Simulation summary

crystal & symmetry & theory & unit-cell volume [Å³] & number of formula units Z & volume per atom [Å³] \\
\hline
AsVO4 & I4_1/amd & r2SCAN meta-GGA & 286.1 & 4 & 11.92 \\